DFT results

wurtzite-kesterite copper zinc silicon sulfide
functional: GW (G0W0 from r2SCAN)
QP renormalization factor Z_VBM: 0.72
QP renormalization factor Z_CBM: 0.80

O₅TaW (space group #15)
functional: GW (G0W0 from r2SCAN)
QP renormalization factor Z_VBM: 0.75
QP renormalization factor Z_CBM: 0.78

arsenopyrite-type rhodium diantimonide
functional: GW (G0W0 from HSE06)
QP renormalization factor Z_VBM: 0.79
QP renormalization factor Z_CBM: 0.77